{"formula": "monoclinic InVO4", "sg": "C2/m", "xc": "r2SCAN", "r²SCAN adhesion energy per unit area on gold (111) [J m-2]": 0.31, "r2SCAN interface energy with Au(111) [J m-2]": 1.01, "adhesion-to-cohesion ratio for contact with gold (111) at the r²SCAN level": 0.18}